r2SCAN gives tetragonal La-Ti-Pt compound LaTi2Pt2 in I4/mmm a width of the photon-energy range with hyperbolic dispersion of 0.00 eV and an avg. Im ε_inter for λ from 800 to 2500 nm of 27.
HSE06 gives SrNi2Si2 in I4/mmm (-2.4% biaxial strain in the (001) plane) a lowest Γ-point phonon frequency excluding acoustic modes (imaginary reported as negative) of 119.0 1/cm.
r2SCAN predicts that rhombohedral Hf-Mn-Ir compound Hf2Mn3Ir in R-3m (spins up-up-down) has a near-Fermi-level density of states (DOS, window half-width ≈ 0.2 eV) of 0.701 states/eV per atom, a spin polarization P close to the Fermi level of 3.22 % and a max. atomic spin moment m_s of 2.538 Bohr magnetons.
PBEsol gives a (101)-oriented surface of tetragonal scandium silver telluride ScAgTe2 in P-42_1m (15.1 Å film) a conduction band minimum below the vacuum level of 4.35 eV.